Simulation summary

## BeCd4Se2Te3 [Cm]
DFT (PBEsol) results
min. optical phonon freq. at Γ (imag. as negative): 29.93 1/cm

## Pd3PtS4(121) surface [P42/m, No. 84], terminated by S over S and Pt, from the bulk band edges
hybrid DFT (HSE06) results
surface electron affinity χ: 5.29 eV

## BaTa3Se6 [P63/mcm]
r2SCAN+rVV10 results
formation energy per atom: -1.25 eV/atom

## Co2Fe [I4/mmm, No. 139]
DFT (r2SCAN) results
worst-axis ρ_0λ: 10.8 ×10⁻¹⁶ Ω m²
degree of spin polarization of the current: 48 %

## C2Cr2N3Zr3 [R3m, No. 160]
PBEsol+DMFT results
long-time d-shell moment in the paramagnet (maximum over sites): 2.511 μ_B
max. instantaneous d moment: 2.834 μ_B

## AuGaZr [P63mc, No. 186]
PET-OMat-S (machine-learned potential) results
remark: without LO-TO splitting
highest phonon wavenumber at q = 0 (without LO–TO splitting): 203 1/cm

## BrLiSeSr [R-3m, No. 166]
r2SCAN + spin-orbit coupling results
r2SCAN E_g w/ SOC: 3.75 eV

## Cu2CdSiS2Te2 [C2], -1% uniaxial strain along [001]
DFT (PBEsol) results
min. optical phonon freq. at Γ (imag. as negative): 49.92 1/cm